Va_La in La3CuSiSe7 [P63] (Δμ at the growth limit of lowest defect ΔHf) was studied in r2SCAN+rVV10 with HSE06 band edges (remark: further charges may be stable), where its defect formation energy at the valence band maximum (q = +3) equals 2.52 eV, its defect formation energy at the valence band maximum (q = +1) equals 2.17 eV, its defect formation energy at the valence band maximum (q = -1) equals 3.36 eV, its defect formation energy at the valence band maximum (q = -2) equals 3.50 eV and its defect formation energy at the valence band maximum (q = -3) equals 4.69 eV.